W₄B₄Se₁₁S(0001) (#164) by r2SCAN+rVV10 => adsorption energy of H₂O calculated with this run's functional -0.16 eV